Simulation summary

beta-RbCuC2
functional: DFT (r2SCAN)
ω_max: 1986 cm^-1
mean vibrational frequency: 372 cm^-1
Debye temperature from the mean phonon frequency: 714 K
width of the widest forbidden frequency range between phonon bands: 1300 cm^-1
zero-point vibrational energy (ZPVE): 69.2 meV per atom
cv at 298 K: 0.460 J g⁻¹ K⁻¹